First-principles data

RbKAuAs [Ama2] (at 6 GPa) was studied in r2SCAN meta-GGA, where its longest distance from Au to its first shell of neighbours equals 2.484 Å and its change in volume equals -16.47 %.